r²SCAN predicts that tetragonal CaNiSi$_{3}$ [No. 107] has a hull distance of 13 meV/atom, an atomisation energy per atom of 4.64 eV atom⁻¹, a density of states at the Fermi energy of 0.27 per eV per atom, an unrenormalised electronic heat capacity coefficient of 3.20 mJ/(mol K²) and a ρ of 3.82 g/cm3.

r²SCAN predicts that monoclinic BBa$_{2}$Ga$_{2}$Ir$_{2}$ [No. 12] has a hull distance of 0.0 meV/atom, an atomisation energy per atom of 4.92 eV atom⁻¹, a density of states at the Fermi energy of 0.53 per eV per atom, an unrenormalised electronic heat capacity coefficient of 8.75 mJ/(mol K²), a ρ of 8.03 g/cm3 and an energy of formation including the spin-orbit interaction of -0.599 eV atom⁻¹.

r²SCAN gives La8IrIn3 [P63mc] a hull distance of 0.0 meV/atom, an atomisation energy per atom of 4.39 eV atom⁻¹, a density of states at the Fermi energy of 0.38 per eV per atom, an unrenormalised electronic heat capacity coefficient of 10.7 mJ/(mol K²), a ρ of 7.11 g/cm3 and an energy of formation including the spin-orbit interaction of -0.574 eV atom⁻¹.

r²SCAN gives LiCuPuS3 [P21/m] a hull distance of 28 meV/atom, an atomisation energy per atom of 4.28 eV atom⁻¹, a density of states at the Fermi energy of 0.35 per eV per atom, an unrenormalised electronic heat capacity coefficient of 4.98 mJ/(mol K²), a ρ of 6.00 g/cm3 and an energy of formation including the spin-orbit interaction of -1.346 eV atom⁻¹.